{"compound": "Ta₂NiIrPt₂Zn₂", "space_group": "C222", "method": "PBEsol", "formation energy [eV/atom]": -0.49}
{"compound": "CoPd", "space_group": "P4/mmm", "system": "u: 6.3, double counting: fixed, kelvin: 600", "measured": "Pd0.5Co0.5 (alloy): band gap = 0 eV (metallic, no gap)", "method": "PBEsol+DMFT at 600 K with U = 6.3 eV and a fixed double counting, paramagnetic", "paramagnet's gap by DMFT [eV]": 0.0, "paramagnet's largest lasting local moment along one axis by DMFT [μB]": 1.80, "largest instantaneous local moment along one axis by DMFT [μB]": 1.96}
{"compound": "ZrRuB₄", "space_group": "Pbam", "method": "r²SCAN", "electrons per atom (filled shells, Zr 4d)": 2.8, "band centre from the Fermi level (filled shells, Zr 4d) [eV]": -4.19, "electrons per atom (filled shells, Ru 4d)": 7.1, "band centre from the Fermi level (filled shells, Ru 4d) [eV]": -3.80, "electrons per atom (filled shells, B 2p)": 2.5, "band centre from the Fermi level (filled shells, B 2p) [eV]": -5.57}
{"compound": "Ra₂CaAmO₆", "space_group": "P2₁/c", "method": "r²SCAN", "nearest neighbours (Am–O) [Å]": 2.05, "nearest neighbours (Ca–O) [Å]": 2.30, "nearest neighbours (Ra–O) [Å]": 2.89}
{"compound": "TbFe3(BO3)4", "space_group": "R32", "method": "r2SCAN+U", "net moment without 4f moments [μB per formula unit]": 0.00}
{"compound": "RbPHS3", "space_group": "C2/m", "method": "r²SCAN", "mean electron effective mass [m_e]": 0.54}
{"compound": "CsScS₂", "space_group": "C2/c", "method": "HSE06", "calculated band gap [eV]": 3.53}
{"compound": "LuYCr₂O₈", "space_group": "F222", "method": "r2SCAN+U", "hole mass (along a) [m_e]": 2.4, "hole mass (along b) [m_e]": 8.8, "hole mass (along c) [m_e]": 11}